Simulation summary

We ran HSE03 on CoNi5 (P4/mmm) and found that its calculated bandgap energy is 0.0 eV.

When vanadium(IV) telluride (R3m, no. 160) (at 0.5 GPa) is calculated with r²SCAN, the calculated bandgap energy is 0.0 eV.

We ran HSE on Na2AuF8 (C2/m, no. 12) and found that its calculated bandgap energy is 3.5 eV.

We ran HSE on Ag2HgGeTe4 (I-4, no. 82) and found that its calculated bandgap energy is 0.6 eV.

We ran r²SCAN on Al3P2As (I-4m2, no. 119) (+1% biaxial strain in the (001) plane) and found that its calculated bandgap energy is 1.8 eV.

We ran GGA-PBEsol on ScFe6Ge6 (P6/mmm, no. 191) (remark: not the ground state) and found that its calculated bandgap energy is 0.0 eV.

We ran r²SCAN on Ca4P2O (I4/mmm) and found that its calculated bandgap energy is 1.6 eV.

We ran r²SCAN on MgIn2Ga9 (P4/mmm, no. 123) and found that its calculated bandgap energy is 0.0 eV.

When Ba3V2O7 (I4/mmm, no. 139) is calculated with r²SCAN+rVV10, the calculated bandgap energy is 0.0 eV.

When CaInB3O7 (Cmm2, no. 35) is calculated with r²SCAN, the calculated bandgap energy is 4.5 eV.

We ran r²SCAN on BaNi2Zn (Pmma, no. 51) and found that its calculated bandgap energy is 0.0 eV.

When LiCr2TiSe6 (P-3m1, no. 164) is calculated with r²SCAN+rVV10, the calculated bandgap energy is 0.0 eV.

When the (11-20) InAl3N2P2 surface (P3m1, no. 156) (3.5 Å film) is calculated with HSEsol, the calculated bandgap energy is 2.6 eV.

When CsNpGe2Br8 (R-3) is calculated with HSE, the calculated bandgap energy is 3.0 eV.

When MoGeAs (Pnma) is calculated with HSE, the calculated bandgap energy is 0.0 eV.

We ran HSE on Na4MgNp3N8 (R-3m, no. 166) and found that its calculated bandgap energy is 2.2 eV.

We ran HSE06+D3(BJ) on stannic sulfide (R-3m, no. 166) and found that its calculated bandgap energy is 2.0 eV. In the lab, SnS2 (2H, P-3m1) shows a band gap of 2.2 eV (indirect).

We ran HSE on Y2GeBr2 (P-3m1, no. 164) and found that its calculated bandgap energy is 0.5 eV.

We ran r²SCAN on InGa2As3 (Pmm2, no. 25) and found that its calculated bandgap energy is 0.5 eV.

When calcium metavanadate (C2/m, no. 12) is calculated with HSE, the calculated bandgap energy is 4.5 eV.

We ran MS2 on LiScAuAl (F-43m, no. 216) and found that its calculated bandgap energy is 0.4 eV.

When Cm2BrCl5 (Pm, no. 6) is calculated with r²SCAN+rVV10, the calculated bandgap energy is 3.7 eV.

We ran HSE on Ba5Bi2Sb (Pbam, no. 55) and found that its calculated bandgap energy is 0.0 eV.

When Li2MnS2 (Ibam) is calculated with HSE, the calculated bandgap energy is 3.7 eV.

When KBa2Br5 (Immm) is calculated with HSE, the calculated bandgap energy is 4.7 eV.

We ran N12-SX on PdPtB (Pmn21) (1 + 1 superlattice) and found that its calculated bandgap energy is 0.0 eV.

We ran GGA-PBEsol on Zr3Ta3Ir2 (R32, no. 155) and found that its calculated bandgap energy is 0.0 eV.

When ZnBe2Te3 (Cc, no. 9) is calculated with DD-r²SCANH with spin-orbit coupling, the calculated bandgap energy is 2.7 eV.

We ran HSE on RuPtAgAl (F-43m, no. 216) and found that its calculated bandgap energy is 0.0 eV.

When Fe4Pt5Ni (P4/mmm, no. 123) is calculated with PBEsol+DMFT, the calculated bandgap energy is 0.0 eV.

When RaNiAtO6 (C2, no. 5) is calculated with HSE, the calculated bandgap energy is 2.1 eV.

When Ba3BiO (Pm-3m, no. 221) (+2% biaxial strain in the (111) plane) is calculated with WC, the calculated bandgap energy is 0.0 eV.